Formula, Space group, Functional, Result
tetragonal Nb5MoSn2, P-4m2, PBEsol, volume of the unit cell (Z = 1) 142.2 Å³
monoclinic ZnGeO3, C2/m, SevenNet-0 (machine-learned potential), unit cell volume (Z = 4) 234.2 Å³; volume per atom 11.71 Å³